r2SCAN gives LN-type zinc metastannate (at a temperature of 300 K) a lattice thermal conductivity κ_L in the a direction of 7.6 W/(m K), a κ_L along b of 7.6 W/(m K) and a κ_lat (c axis) of 8.8 W/(m K). In the lab, Cr (Im-3m) shows an ordered moment of 0.59 μB (bcc, for Cr, antiferromagnetic state). OFR2 gives bcc chromium metal a m_spin(Cr) of 1.44 μ_B. r2SCAN with spin–orbit coupling gives C14H14IN3 (space group P-1) a magnitude of the valence-band spin splitting of 0.00 meV, a valence-band spin-splitting coefficient α of 0.00 eV Å, a spin-orbit-induced spin splitting in the conduction band of 0.00 meV and a linear spin-splitting coefficient of the conduction band of 0.00 eV Å. r2SCAN predicts that Ba4InPd (space group C2/c) has a V_zz(Pd) of -4.37 ×10²¹ V/m², a η of the EFG at Pd of 0.29, a magnitude of C_Q(Pd) of 69.7 MHz, a highest zero-field quadrupole resonance frequency of the Pd nuclei of 20.6 MHz, a V_zz(In) of 10.4 ×10²¹ V/m² and a η of the EFG at In of 0.34. r2SCAN gives Pd3Pt4W2 (space group C2/m) a mean W Bader volume of 13.1 Å³, a mean Pd Bader volume of 14.2 Å³ and a mean Pt Bader volume of 16.6 Å³. r2SCAN+rVV10 gives YIn2AlS6 (space group C2/c) a V_zz(Al) of -2.01 ×10²¹ V/m², a η of the EFG at Al of 0.55, a magnitude of C_Q(Al) of 7.14 MHz and a highest zero-field quadrupole resonance frequency of the Al nuclei of 2.04 MHz. SevenNet-0 (machine-learned potential) predicts that CoCrF6 (space group R-3) has a Voigt–Reuss–Hill shear modulus of 25.46 GPa, a Young's modulus (Voigt–Reuss–Hill average) of 52.27 GPa, an elastic stiffness c11 of 46.18 GPa, an elastic stiffness c12 of -12.48 GPa, an elastic stiffness c13 of 11.88 GPa and an elastic stiffness c33 of 68.05 GPa. HSE06 predicts that Cs5SnAs2P (space group Pnma) has a calculated smallest direct band-gap energy E_g,dir of 1.51 eV and a calculated energy gap including spin-orbit interaction of 1.41 eV.